Calculated properties

r²SCAN run on TaNb5C6 (C2/m) finished: unit cell volume (24 atoms) = 269.5 Å³
r²SCAN+rVV10 run on BiI2Cl (Immm) finished: unit cell volume = 311.2 Å³, number of formula units Z = 2
r²SCAN run on MnPdGe (Ima2) finished: unit cell volume (Z = 12) = 553.0 Å³
SevenNet-0 (machine-learned potential) run on YZrSn (P4/nmm) finished: unit cell volume (Z = 2) = 159.0 Å³
MACE-MPA-0 (machine-learned potential) run on WCu3Al4 (Cmmm) finished: unit cell volume = 217.7 Å³, number of formula units Z = 2
HSE03 run on AuInSb (I4mm) finished: unit cell volume = 139.5 Å³, number of formula units Z = 2, volume per atom = 23.25 Å³
r²SCAN+rVV10 run on Nb3Al2 (P4/mbm) finished: unit cell volume (Z = 2) = 170.0 Å³
rSCAN run on Ba2WInO6 (Fm-3m) finished: unit cell volume = 563.3 Å³, number of atoms in the cell = 40
GGA-PBEsol run on YCu4As2 (P42/mnm) finished: unit cell volume = 210.0 Å³, number of formula units Z = 2
r²SCAN+U run on Li2Fe4MoO8 (C2/m) finished: unit cell volume (Z = 2) = 309.0 Å³, volume per atom = 10.30 Å³
r²SCAN run on Y2Pd (I4/mmm) finished: unit cell volume (Z = 2) = 151.6 Å³, volume per atom = 25.26 Å³
rMS-RPBEl run on TiIn (P21/m) finished: unit cell volume (Z = 2) = 77.10 Å³
GFN1-xTB (tight binding) run on InGa5N6 (Cm) finished: unit cell volume (Z = 2) = 326.1 Å³
r²SCAN+rVV10 run on C16H15BrCl3NO2 (P-1) finished: unit cell volume (76 atoms) = 834.5 Å³
HSE run on Cu2HgGeTeSSe2 (P1) finished: unit cell volume (Z = 1) = 191.1 Å³
GGA-PBE run on Na3AgS2 (Ibam) finished: unit cell volume = 570.0 Å³, number of atoms in the cell = 24